Simulation summary

CaLaIrCu [Amm2] by r2SCAN => Im ε_inter at ħω = 3 eV 12, Im ε_inter at ħω = 5 eV 6.1
Rh2Ga5 [C2/c], (110) surface by r2SCAN => work function Φ 4.40 eV
RbSnSbI6 [P312], 121Sb Mössbauer spectrum by r²SCAN+rVV10 => chemical isomer shift of antimony with respect to InSb -8.59 mm/s, quadrupole coupling eQV_zz at the Sb site 0.00 mm/s, electric field gradient (EFG) V_zz at antimony nuclei -0.008 ×10²¹ V/m², Sb quadrupolar asymmetry parameter η_Q 0.00
TmH2 [Fm-3m] by r2SCAN => per-atom electron population of the occupied Tm(5d) states 2.2, occupied Tm 5d band center relative to the Fermi level -3.40 eV, per-atom electron population of the occupied H(1s) states 1.1, occupied H 1s band center relative to the Fermi level -5.38 eV
NaLi2CrCl6 [C2/c] by r²SCAN+U => electron m* (∥ a) 7.7 m0, electron effective mass along b 9.0 m0
AgZn7Al4 [P-3m1] by r2SCAN => density of states at the Fermi level 0.26 per eV per atom
Cs6Ta5ReOCl4F30 [P1] by DD-RSH-CAM with spin-orbit coupling => calculated bandgap 5.97 eV
weberite-type Na2Te2O7 by r2SCAN => Na root mean square displacement (1D RMSD) at 0 K 0.070 Å, Te root mean square displacement (1D RMSD) at 0 K 0.028 Å, O root mean square displacement (1D RMSD) at 0 K 0.058 Å